| compound | symmetry | system | functional | remark | result | expt. |
|---|---|---|---|---|---|---|
| ZrCo$_2$P$_2$ | P$\bar{3}$m1, #164 | (11$\bar{2}$0) surface plane, 7.3 Å thick film | r²SCAN | - | surface energy 2.04 J/m2 | - |
| HPO$_3$ | P2$_1$/c, #14 | - | r2SCAN+rVV10 | - | computed least direct gap 6.27 eV | - |
| MgHgTe2 | I-42d | light: sun, lifetime: 1, gap: HSE06, bands: semilocal | HSE06, with r2SCAN's spin-orbit correction | - | computed band gap in the cell 1.39 eV | - |
| hexagonal lanthana | - | Fe$_{i}$ diffusion, q=+1, unpaired electrons: 3 | RPA+ on r2SCAN's orbitals | this method missed its lab check | migration barrier (within the (0 0 1) plane) 1.02 eV | - |
| Ba2LaPaO6 | P21/c | at 300 K | r²SCAN | - | frequency below which heat is carried in 100 nm grains (50%) 46 cm-1; frequency below which heat is carried in 100 nm grains (90%) 253 cm-1 | - |
| La3ScGe3 | Pbam | - | r²SCAN | - | formation energy -0.91 eV/atom | - |
| C$_{14}$H$_{10}$N$_2$O$_5$ | P2$_1$, #4 | - | r2SCAN+rVV10 | - | mean Bader basin volume (C) 9.7 Å³; mean Bader basin volume (H) 5.4 Å³; mean Bader basin volume (O) 16.5 Å³; mean Bader basin volume (N) 9.9 Å³ | - |
| BaCu$_2$Ge$_3$O$_9$·H$_2$O | Cmcm, #63 | - | r²SCAN | - | electron mass (along a) 1.8 m_e; electron mass (along c) 8.9 m_e; electron mass (along b) 15 m_e | - |
| Ti$_{13}$Ni$_2$ | P$\bar{1}$, #2 | - | r²SCAN | - | nearest neighbours (Ti–Ni) 2.45 Å; nearest neighbours (Ti–Ti) 2.70 Å | - |
| calcium erbium sulfide | Pnma, #62 | - | r²SCAN | - | shear modulus 35.9 GPa; Young's modulus 92.0 GPa; Poisson ratio 0.28; density 5.16 g/cm³; hydrostatic bulk modulus 69.7 GPa; universal anisotropy index 0.51 | density 5.18 g/cm³ (orthorhombic) |
| Ba$_9$Sc$_2$Si$_6$O$_{24}$ | R$\bar{3}$, #148 | - | diffusion Monte Carlo on cohesion (with LDA's fixed nodes) | - | cohesive energy by diffusion Monte Carlo 6.227 eV per atom | - |
| LiTlTeSe$_3$ | Cmcm, #63 | - | r2SCAN+rVV10 | - | formation energy -0.47 eV/atom | - |
| TiNb$_5$ | C2/m, #12 | - | r²SCAN | - | bulk modulus 163 GPa | - |
| Be2V(PO4)2 | P-3c1 | - | r2SCAN+U | - | density 3.24 g/cm³; energy above competing phases -28 meV/atom | - |
| ZrPbO$_4$ | I4$_1$/a, #88 | (110) surface plane, 3.7 Å thick film | r2SCAN+rVV10 | - | surface ionization energy 6.86 eV | - |
| MoFeNiIr | I-4m2 | - | r2SCAN + spin-orbit coupling | - | spin magnetisation 0.61 T | - |